Calculated properties

According to DFT (PBE), SrI2 (strontium iodide) in Fm-3m has a volume of the conventional unit cell (12 atoms) of 524.1 Å³ and a volume per atom of 43.68 Å³.
According to r2SCAN+rVV10, C6H16P2O4 in P-1 has a volume of the conventional unit cell of 240.0 Å³ and a number of atoms in the cell of 28.
According to r2SCAN+rVV10, Br2CuRe3Te4 in P-1 has a volume of the conventional unit cell of 525.4 Å³ and a number of formula units Z of 2.
At the r2SCAN meta-GGA level, intermetallic TaNb2Mo3 in I4/mmm shows a volume of the conventional unit cell (24 atoms) of 399.7 Å³ and a volume per atom of 16.65 Å³.
At the r2SCAN+rVV10 level, YPuBr6 (yttrium plutonium bromide) in C2 shows a volume of the conventional unit cell (Z = 2) of 568.0 Å³.
According to r2SCAN meta-GGA, Hf6HgBi2 in P-62m has a volume of the conventional unit cell (9 atoms) of 203.5 Å³.
According to HSE06 hybrid DFT, Sc4GaN5 (scandium gallium nitride) in C2/m has a volume of the conventional unit cell of 218.9 Å³ and a number of formula units Z of 2.
At the r2SCAN meta-GGA level, C16 FeZr2 shows a volume of the conventional unit cell of 222.8 Å³, a number of atoms in the cell of 12 and a volume per atom of 18.57 Å³.
At the r2SCAN meta-GGA level, Gd2Ni3 in Cmce shows a volume of the conventional unit cell of 350.4 Å³ and a number of formula units Z of 4.
According to r2SCAN meta-GGA, Pd6Au2In in C2/m has a volume of the conventional unit cell of 287.1 Å³ and a number of atoms in the cell of 18.
According to DFT (PBEsol), C6Si3TaTi2 in P3m1 has a volume of the conventional unit cell (12 atoms) of 141.0 Å³.
According to DFT (PBE), Ag4AlVO6 in F222 has a volume of the conventional unit cell (Z = 8) of 1195 Å³.
At the r2SCANh level, LaCuOS in P4/nmm shows a volume of the conventional unit cell of 135.2 Å³ and a number of atoms in the cell of 8.
According to PET-OMat-S (machine-learned potential), intermetallic Pt3Cu4 in R3m has a volume of the conventional unit cell (hexagonal axes) of 287.6 Å³ and a number of atoms in the cell of 21.
At the PET-OMat-S (machine-learned potential) level, intermetallic W3Mn in R-3m shows a volume of the conventional unit cell (hexagonal axes) of 181.9 Å³ and a number of formula units Z of 3.
According to r2SCAN meta-GGA, Ag4GeHg2Se4SiTe4 in C2 has a volume of the conventional unit cell of 931.1 Å³ and a number of atoms in the cell of 32.
At the DFT-LDA level, NbS5TeW2 in P3m1 shows a volume of the conventional unit cell (9 atoms) of 166.2 Å³.
According to r2SCAN+U, YbFeTeO6 in P-31c has a volume of the conventional unit cell of 219.1 Å³, a number of atoms in the cell of 18 and a volume per atom of 12.17 Å³.
According to r2SCAN-L, LuB12 in Fm-3m has a volume of the conventional unit cell of 412.4 Å³ and a number of formula units Z of 4.
At the r2SCAN meta-GGA level, Cr5Si in P-3m1 shows a volume of the conventional unit cell (Z = 1) of 67.31 Å³.
At the r2SCAN meta-GGA level, BaNa2O4Si in I-42m shows a volume of the conventional unit cell (16 atoms) of 225.0 Å³ and a volume per atom of 14.06 Å³.
According to HSE06+D3(BJ), Ga3InS2Te2 in P3m1 has a volume of the conventional unit cell of 204.1 Å³ and a number of formula units Z of 1.
At the r2SCAN meta-GGA level, Hf2MoSi2 (hafnium molybdenum silicide) in P4/mbm shows a volume of the conventional unit cell (10 atoms) of 165.9 Å³ and a volume per atom of 16.59 Å³.
At the r2SCAN meta-GGA level, Sc2SeSi in Cmcm shows a volume of the conventional unit cell (Z = 4) of 306.7 Å³ and a volume per atom of 19.17 Å³.
According to r2SCAN meta-GGA, CrNpOS2 in C2/m has a volume of the conventional unit cell of 331.4 Å³ and a number of formula units Z of 4.
At the AM05 level, cubic perovskite BaO3Zr shows a volume of the conventional unit cell of 73.85 Å³ and a number of formula units Z of 1.
According to DFT (PBE), intermetallic Ho2Ni2In in P4/mbm has a volume of the conventional unit cell of 197.1 Å³, a number of atoms in the cell of 10 and a volume per atom of 19.71 Å³.
According to MACE-MPA-0 (machine-learned potential), intermetallic Au4Ag3Sn2 in C2/m has a volume of the conventional unit cell of 349.1 Å³, a number of formula units Z of 2 and a volume per atom of 19.39 Å³.
At the r2SCAN meta-GGA level, Ti4MoC5 (titanium molybdenum carbide) in R-3m shows a volume of the conventional unit cell (hexagonal axes, 30 atoms) of 304.5 Å³ and a volume per atom of 10.15 Å³.
At the r2SCAN meta-GGA level, Ca4FeN2NiPt2 in I4/mmm shows a volume of the conventional unit cell (Z = 2) of 350.9 Å³.
According to rVV10, InAlTeO2 in Cm has a volume of the conventional unit cell of 389.7 Å³, a number of atoms in the cell of 20 and a volume per atom of 19.49 Å³.
According to r2SCAN meta-GGA, Gd2Pd5S8 (gadolinium palladium sulfide) in P-4m2 has a volume of the conventional unit cell of 294.3 Å³ and a number of formula units Z of 1.